First-principles data

r2SCAN+rVV10 predicts that Pd2AuF11 (Ibam) has an E above hull of 84 meV atom⁻¹, a cohesive energy E_c of 2.84 eV per atom, a density of 4.74 g/cm³ and an energy of formation including the spin-orbit interaction of -1.249 eV per atom.
r2SCAN+D3(BJ) predicts that ordered Ga₀.₈₇₅Al₀.₁₂₅Te₀.₃₇₅Se₀.₆₂₅ (P3m1) (-1.5% biaxial strain in the (0001) plane) has a theoretical electronic band gap of 0.98 eV.
r2SCAN+rVV10 with HSE06 band edges gives LaTaO₄ (001) (P2₁/c) covered by CaF₂ (110) (Fm3̄m), lattice match 2 a valence band offset of CaF₂ with respect to LaTaO₄ of -2.76 eV and a conduction band offset of CaF₂ with respect to LaTaO₄ of 1.73 eV.
DFT (r2SCAN) gives Ca2YAg (P4mm) a bulk modulus of elasticity of 30.2 GPa.
DFT (r2SCAN) gives Ba₂ZnF₆ (I4/mmm) a formation energy from the elements of -3.66 eV per atom.
r2SCAN+U gives BaV₃(BO₃)₄ (P1) a theoretical smallest direct gap of 0.30 eV.
DFT (r2SCAN) gives Ba₄IrAu (I4/mcm) an ε_2 at 0.5 eV excluding the intraband (Drude) term of 59, an ε_2 at 0.75 eV excluding the intraband (Drude) term of 38, an ε_2 at 1 eV excluding the intraband (Drude) term of 28, an ε_2 at 1.25 eV excluding the intraband (Drude) term of 15, an ε_2 at 1.5 eV excluding the intraband (Drude) term of 10 and an ε_2 at 2 eV excluding the intraband (Drude) term of 6.4.
r2SCAN+rVV10 predicts that Ti₂VTe₆ (C2/m) (remark: metallic, and in good metals electrons carry most of the heat) has a Pugh's ratio B/G of 1.68, a longitudinal wave velocity of 3.10 km/s, a transverse wave speed c_T of 1.78 km/s, an average speed of sound of 1.98 km/s, a Debye temperature θ_D of 197 K and a lower limit of lattice thermal conductivity of 0.41 W m⁻¹ K⁻¹.
r2SCAN+rVV10 gives Li2CeThTe4 (P2/m) a formation energy from the elements of -1.38 eV per atom.
CHGNet 0.3.0 (machine-learned potential) predicts that TiSi₃NbC₅ (P3m1) (+0.5% uniaxial strain along [0001]) has a strain-induced change in total energy of 0.142 meV atom⁻¹ and a uniaxial stress σ (positive in tension) of 0.622 GPa.
DFT (r2SCAN) predicts that LaCuZr₂N₄ (100) (Cmcm) (terminated by LaCuZr₂N₄ over LaCuZr₂N₄, from the bulk band edges) has an E_vac − E_VBM of 3.32 eV.
MACE-MPA-0 (machine-learned potential) predicts that PtAuO2 (P2/m) has a V/N of 15.0 Å³ per atom.
DFT (r2SCAN) gives YCoPdGe₂ (I4̄m2) an Y-site V_zz of -1.21 ×10²¹ V/m², an Y quadrupolar asymmetry parameter η_Q of 0.05, a Co-site V_zz of -0.23 ×10²¹ V/m², a Co quadrupolar asymmetry parameter η_Q of 0.40, a magnitude of C_Q(Co) of 2.33 MHz and a highest-frequency Co NQR line of 0.491 MHz.
DFT (r2SCAN) predicts that Hf₂InN (0001) (P6₃/mmc) has a surface energy σ of 1.86 J/m2.
G0W0+BSE predicts that Cs2NiTeO6 (P-3m1) (at 16 GPa) has a lowest bright exciton energy of 3.266 eV.
DFT (r2SCAN) gives Sr₂Au₃Zn₅ (Ibam) a R at λ = 450 nm of 71 %, a R at λ = 550 nm of 71 %, a R at λ = 633 nm of 72 % and a R at λ = 650 nm of 73 %.
HISS gives Zr2PbB (R-3m) (on the lattice of Zr2GaB) a theoretical electronic band gap of 0.00 eV.
DFT (r2SCAN) gives CsAgF₃ (101) (I4/mcm) (terminated by half a layer of F over half a layer of Ag, half a layer of F and CsF) a theoretical surface band gap of 0.22 eV.
DFT-PBEsol gives β-WSi₂ (-1% uniaxial strain along [0001]) a strain-induced change in total energy of 1.553 meV atom⁻¹ and a uniaxial stress σ (positive in tension) of -3.707 GPa.
SG4 gives YScInN₃ (P3m1) a static dielectric constant ε_0 of 43.8.
r2SCAN+U predicts that CsTlNiF₆ (Imma) has a formation energy from the elements of -2.38 eV per atom.
DFT (r2SCAN) predicts that Ti₄Pd₂Zn₅ (P2/m) has a magnetic moment of 0.02 μ_B/atom.
DFT (r2SCAN) gives PtCu₁₅Zn₄ (P4/mmm) a formation energy from the elements of -0.09 eV per atom.
DFT (r2SCAN) gives Pb₈S₃O₂SeTe₂ (Pmm2) a theoretical electronic band gap of 0.00 eV.